LiCuBr2 (I-42d) by DFT (r2SCAN) → ΔH_f -1.0 eV per atom